DFT results

crystal & symmetry & functional & result \\
\hline
wolframite-type InTaO$_{4}$ & - & revPBE+D3 & volume of the conventional unit cell 147.5 Å³; number of formula units Z 2 \\
trigonal GeZn$_{3}$O$_{4}$ & P3m1, No. 156 & DFT (PBE) & volume of the conventional unit cell 107.3 Å³; number of formula units Z 1; volume per atom 13.41 Å³ \\
cubic BaSi2 & P4132 & PET-OMat-S (machine-learned potential) & volume of the conventional unit cell (12 atoms) 310.6 Å³ \\
MoSi2-type Au$_{2}$Al & - & EAM (force field) & volume of the conventional unit cell (Z = 2) 104.2 Å³; volume per atom 17.37 Å³ \\
orthorhombic Tl$_{2}$Cu$_{2}$SiTe$_{4}$ & Ibam, No. 72 & r2SCAN+rVV10 & volume of the conventional unit cell 996.8 Å³; number of atoms in the cell 36; volume per atom 27.69 Å³ \\
tetragonal Sr$_{4}$As$_{2}$O & I4/mmm, No. 139 & r2SCAN+rVV10 & volume of the conventional unit cell 379.8 Å³; number of atoms in the cell 14 \\
rhombohedral LiScTe$_{2}$ & R3m, No. 160 & revPBE & volume of the conventional unit cell (hexagonal axes) 429.5 Å³; number of atoms in the cell 12 \\
monoclinic CaPS$_{2}$Br & C2/m, No. 12 & PET-MAD-S 1.6+D3(BJ) (machine-learned potential) & volume of the conventional unit cell 503.3 Å³; number of formula units Z 4; volume per atom 25.16 Å³ \\
CoCu & P-3m1 & DFT (PBE) & volume of the conventional unit cell (4 atoms) 45.72 Å³ \\
orthorhombic VZn$_{5}$ & Cmmm, No. 65 & DFT (r2SCAN) & volume of the conventional unit cell 165.2 Å³; number of atoms in the cell 12; volume per atom 13.77 Å³ \\
tetragonal Ti$_{5}$PdZn$_{2}$ & I4/mmm, No. 139 & DFT (r2SCAN) & volume of the conventional unit cell 254.4 Å³; number of formula units Z 2 \\
trigonal Au$_{2}$Ni$_{2}$Pd$_{2}$InGe & P3m1, No. 156 & DFT (PBEsol) & volume of the conventional unit cell 244.1 Å³; number of formula units Z 2 \\